{"formula": "CaZn2WN4", "sg": "Pmn21", "xc": "r2SCAN meta-GGA", "remark": "without LO-TO splitting", "highest zone-center phonon [cm-1]": 911}
{"formula": "Pd3Bi2S2", "sg": "C2/m", "xc": "r2SCAN+rVV10, from the Fermi surface", "mean plasma frequency [eV]": 3.58}